Task: estimate the PET-OMAD-S (machine-learned potential) result for HfZrV$_{4}$ (Cm).
Answer: volume of the unit cell 758.0 Å³, number of formula units Z 8 and volume per atom 15.79 Å³

Q: What does PBE give for RbFeTe$_{2}$ (I4/mcm)?
A: The volume of the unit cell is 538.7 Å³ and the number of formula units Z is 4.

Q: What does r2SCAN+rVV10 give for BiV$_{3}$O$_{9}$ (C222$_{1}$)?
A: The volume of the unit cell is 775.3 Å³, the number of atoms in the cell is 52 and the volume per atom is 14.91 Å³.

Task: estimate the PET-OMAD-S (machine-learned potential) result for In$_{2}$Ga$_{3}$As$_{5}$ (Imm2).
Answer: volume of the unit cell 496.5 Å³, number of atoms in the cell 20 and volume per atom 24.82 Å³

Task: estimate the LDA result for CaZrN$_{2}$ (R-3m).
Answer: volume of the unit cell (hexagonal axes, Z = 3) 152.2 Å³

Q: What does PBE give for NiFe (P4/nmm)?
A: The volume of the unit cell is 45.31 Å³ and the number of atoms in the cell is 4.

Task: estimate the r²SCAN result for CaNiGeSi2 (I4mm).
Answer: volume of the unit cell 165.8 Å³ and number of formula units Z 2

Task: estimate the PET-OMat-S (machine-learned potential) result for Fe2Pt3Mn (C2/m) (remark: not the ground state).
Answer: volume of the unit cell (12 atoms) 171.7 Å³ and volume per atom 14.31 Å³

Q: What does r²SCAN give for MnCo (Pm-3m)?
A: The volume of the unit cell is 22.97 Å³ and the number of atoms in the cell is 2.

Task: estimate the TM result for CsGdO$_{2}$ (P6$_{3}$/mmc).
Answer: volume of the unit cell (Z = 2) 151.0 Å³

Task: estimate the Stillinger-Weber (force field) result for Cd$_{2}$HgZn$_{2}$SeS$_{4}$ (Cm).
Answer: volume of the unit cell 469.1 Å³ and number of atoms in the cell 20

Task: estimate the RPBE result for Au (Fm-3m).
Answer: volume of the unit cell 75.12 Å³ and number of atoms in the cell 4